Calculations on La2MoN4 (P21/c) with r2SCAN meta-GGA yield a 2p-projected electron count per N site in the occupied bands of 3.9 and a normalized first moment of the occupied N 2p projected density of states about the VBM of -2.04 eV.
Calculations on the point defect Znᵢ in ScTi₂N (Cmmm) with r2SCAN meta-GGA yield a binding energy of an extra zinc atom to the host lattice of -1.90 eV, an insertion voltage for a single Zn atom of -0.95 V, a partial atomic volume of a single added Zn atom of 17.7 Å3 and a difference in total cell magnetic moment (with minus without one interstitial Zn atom) of 0.00 μB.